Computed values

Task: estimate the r2SCAN meta-GGA result for SnGaAgSc (space group Pmmm, orthorhombic).
Answer: formation energy relative to the convex hull 48 meV per atom, E_coh 3.62 eV/atom, density of states at the Fermi energy 0.33 per eV per atom, γ_band 3.12 mJ/(mol K²), density ρ 7.29 g/cm³ and formation energy with SOC -0.373 eV/atom

Task: estimate the r2SCAN meta-GGA result for B2 ScCu (space group Pm-3m).
Answer: formation energy relative to the convex hull 0.0 meV per atom, E_coh 4.23 eV/atom, density of states at the Fermi energy 0.62 per eV per atom, γ_band 2.92 mJ/(mol K²) and density ρ 5.32 g/cm³

Q: What does r2SCAN, harmonic, at constant volume give for Sc3LiO4 (space group Pm-3m, cubic)?
A: The r²SCAN-calculated harmonic lattice heat capacity Cv at 298 K is 156.0 J/(mol K).

Task: estimate the r2SCAN+rVV10 result for K2NiCrSe4 (space group Fddd).
Answer: formation energy relative to the convex hull 99 meV per atom, E_coh 3.51 eV/atom, density of states at the Fermi energy 0.39 per eV per atom, γ_band 7.36 mJ/(mol K²) and density ρ 4.06 g/cm³

Task: estimate the r2SCAN meta-GGA result for Hf3Se (space group I-4, tetragonal).
Answer: formation energy relative to the convex hull 77 meV per atom, E_coh 6.03 eV/atom, density of states at the Fermi energy 0.61 per eV per atom, γ_band 5.80 mJ/(mol K²), density ρ 12.78 g/cm³ and formation energy with SOC -0.623 eV/atom

Q: What does PBEsol+DMFT give for Sn2Ti3Zr3 (space group P-6m2, hexagonal)?
A: The Sommerfeld coefficient γ is 23.680 mJ/(mol K²).

Task: estimate the PBEsol+DMFT result for MoSi (space group P2_13, cubic).
Answer: Sommerfeld coefficient γ 3.632 mJ/(mol K²)

Q: What does r2SCAN meta-GGA give for calcium nitride fluoride (Ca2NF) (space group R-3m, rhombohedral)?
A: The absolute entropy at 298.15 K is 93.60 J/(mol K).

Q: What does r2SCAN meta-GGA give for Ga2InAu4Ca (space group R-3m, rhombohedral)?
A: The formation energy relative to the convex hull is 94 meV per atom, the E_coh is 3.38 eV/atom, the density of states at the Fermi energy is 0.36 per eV per atom, the γ_band is 6.72 mJ/(mol K²), the density ρ is 10.95 g/cm³ and the formation energy with SOC is -0.399 eV/atom.

Q: What does r2SCAN meta-GGA give for Sn3Cd3La2 (space group Pmmm, orthorhombic)?
A: The formation energy relative to the convex hull is 63 meV per atom, the E_coh is 3.12 eV/atom, the density of states at the Fermi energy is 0.48 per eV per atom, the γ_band is 9.12 mJ/(mol K²), the density ρ is 7.54 g/cm³ and the formation energy with SOC is -0.514 eV/atom.

Task: estimate the r2SCAN+rVV10 result for a-Si0.51Y0.25La0.18Zr0.06Ox (remark: a learned potential made the glass).
Answer: S_vib at T = 300 K 2.19 k_B per atom and zero-point vibrational energy (ZPVE) 82.8 meV per atom

Q: What does r2SCAN+rVV10 give for amorphous Si55Ca37Ti8 oxide (remark: a learned potential made the glass)?
A: The S_vib at T = 300 K is 2.02 k_B per atom and the zero-point vibrational energy (ZPVE) is 87.9 meV per atom.

Task: estimate the PBEsol+DMFT result for CoMnVSi (space group F-43m, cubic).
Answer: Sommerfeld coefficient γ 20.904 mJ/(mol K²)

Q: What does PET-OMAD-S (machine-learned potential) give for beryllium selenide (BeSe) (space group P4_2/mnm, tetragonal)?
A: The lowest ω_opt(Γ) (< 0 if imaginary) is 44.99 cm^-1, the average linear thermal expansion coefficient at 300 K is 4.871 ppm/K, the average Grüneisen parameter at 300 K is 0.570, the constant-pressure heat capacity at 300 K is 39.86 J/(mol K) and the absolute entropy at 298.15 K is 45.00 J/(mol K).

Q: What does r2SCAN+rVV10 give for amorphous hafnium lanthanum oxynitride (Hf0.62La0.38O0.777N0.689) (remark: a learned potential made the glass)?
A: The S_vib at T = 300 K is 2.85 k_B per atom and the zero-point vibrational energy (ZPVE) is 59.9 meV per atom.

Q: What does PBEsol+DMFT give for WNbSSe3 (space group P3m1, trigonal) (at 4 GPa)?
A: The Sommerfeld coefficient γ is 7.638 mJ/(mol K²).

Task: estimate the PBEsol+DMFT result for PdCuFe2Te8 (space group C2/m, monoclinic).
Answer: Sommerfeld coefficient γ 34.97 mJ/(mol K²)

Task: estimate the r2SCAN meta-GGA result for GaPdMg4 (space group I422, tetragonal).
Answer: formation energy relative to the convex hull 0.0 meV per atom, E_coh 2.66 eV/atom, density of states at the Fermi energy 0.31 per eV per atom, γ_band 4.32 mJ/(mol K²) and density ρ 3.95 g/cm³

Q: What does PBEsol+DMFT give for Sn3MoSe8 (space group P3m1, trigonal)?
A: The Sommerfeld coefficient γ is 8.46 mJ/(mol K²).

Task: estimate the PBEsol+DMFT result for TaCo4Al5 (space group P4/mmm).
Answer: Sommerfeld coefficient γ 12.21 mJ/(mol K²)

Q: What does r2SCAN meta-GGA give for Ba2NF (space group R-3m)?
A: The CV,m at 50 K is 42.4 J/(mol K), the CV,m at 100 K is 72.0 J/(mol K), the CV,m at 200 K is 89.6 J/(mol K), the CV,m at 298 K is 94.8 J/(mol K), the CV,m at 600 K is 98.4 J/(mol K) and the CV,m at 1000 K is 99.2 J/(mol K).

Q: What does PBEsol+DMFT give for Hf2FeCo6 (space group C2/m)?
A: The Sommerfeld coefficient γ is 120.06 mJ/(mol K²).

Task: estimate the r2SCAN, quasi-harmonic to first order, at constant pressure, with the electrons' part, if any result for Zr4LiN5 (space group I4/m, tetragonal).
Answer: constant-pressure heat capacity Cp at 300 K computed with the r2SCAN functional 201 J/(mol K)

Task: estimate the PBEsol+DMFT result for MoTeSeF (space group P2/m, monoclinic) (superlattice with a 1 + 1 repeat) (remark: doubtful: the cells may differ in a second way, such as a distortion that only some of them made, so their differences needn't come from the stated change).
Answer: Sommerfeld coefficient γ 3.952 mJ/(mol K²)

Task: estimate the r2SCAN meta-GGA result for Sc2Te3 (space group R-3c).
Answer: lowest ω_opt(Γ) (< 0 if imaginary) 59.50 cm^-1, average linear thermal expansion coefficient at 300 K 10.04 ppm/K, average Grüneisen parameter at 300 K 1.196, constant-pressure heat capacity at 300 K 121.25 J/(mol K) and absolute entropy at 298.15 K 200.20 J/(mol K)

Task: estimate the PBEsol+DMFT result for AuRhBa4 (space group P4/mmm, tetragonal).
Answer: Sommerfeld coefficient γ 8.562 mJ/(mol K²)

Task: estimate the r2SCAN meta-GGA result for BaSi2 (space group P6/mmm).
Answer: formation energy relative to the convex hull 63 meV per atom, E_coh 4.18 eV/atom, density of states at the Fermi energy 0.62 per eV per atom, γ_band 4.38 mJ/(mol K²) and density ρ 4.25 g/cm³
In experiments on BaSi2 (orthorhombic BaSi2 type, Pnma), the density is 3.54 g/cm³.

Q: What does r2SCAN meta-GGA give for Pt6PdLi (space group Fm-3m, cubic)?
A: The formation energy relative to the convex hull is 0.0 meV per atom, the E_coh is 5.23 eV/atom, the density of states at the Fermi energy is 1.05 per eV per atom, the γ_band is 19.76 mJ/(mol K²), the density ρ is 18.1 g/cm³ and the formation energy with SOC is -0.252 eV/atom.

Q: What does r2SCAN meta-GGA give for Ta4CuGaC2 (space group P-6m2)?
A: The formation energy relative to the convex hull is 114 meV per atom, the E_coh is 7.17 eV/atom, the density of states at the Fermi energy is 0.40 per eV per atom, the γ_band is 7.60 mJ/(mol K²), the density ρ is 13.12 g/cm³ and the formation energy with SOC is -0.450 eV/atom.

Q: What does r2SCAN meta-GGA give for La12ScCo7 (space group R-3)?
A: The formation energy relative to the convex hull is 122 meV per atom, the E_coh is 4.18 eV/atom, the density of states at the Fermi energy is 0.89 per eV per atom, the γ_band is 42.0 mJ/(mol K²) and the density ρ is 6.31 g/cm³.

Q: What does PBEsol+DMFT give for Co2MnB4 (space group Immm, orthorhombic)?
A: The Sommerfeld coefficient γ is 46.011 mJ/(mol K²).

Q: What does r2SCAN meta-GGA give for AuEuAs (space group P6_3/mmc, hexagonal)?
A: The formation energy relative to the convex hull is 0.0 meV per atom, the E_coh is 3.88 eV/atom, the density of states at the Fermi energy is 0.14 per eV per atom, the γ_band is 0.96 mJ/(mol K²), the density ρ is 9.92 g/cm³ and the formation energy with SOC is -1.065 eV/atom.